Formula, Space group, Theory, Cell volume (88 atoms) [Å³]
La2Pt2O7, Fd-3m, DFT (r2SCAN), 1171